Formula  Symmetry  Case  Method  Remark  Calculated band gap energy Eg of the photodiode material [eV]
monoclinic RaCeN2  Cm  wavelength: 850, thickness: 1500, diameter: 20, bias: 2, gap: HSE06, bands: hse06  HSE06, with r2SCAN's spin-orbit correction  -  1.07
orthorhombic Dy2Se3  Pnma  -  HSE06, without spin-orbit coupling  4f levels left out  0.78